DFT results

## Li$_{2}$GeSe$_{3}$ [No. 9]
r2SCAN results
E$_{f}$: -0.90 eV atom⁻¹

## CrMnZn$_{2}$ intermetallic [No. 6]
r2SCAN results
3d orbital population per Cr atom (occupied states): 5.2
centroid of the occupied Cr 3d PDOS (E$_{F}$ = 0): -2.26 eV
3d orbital population per Mn atom (occupied states): 5.7
centroid of the occupied Mn 3d PDOS (E$_{F}$ = 0): -3.17 eV
3d orbital population per Zn atom (occupied states): 10
centroid of the occupied Zn 3d PDOS (E$_{F}$ = 0): -7.64 eV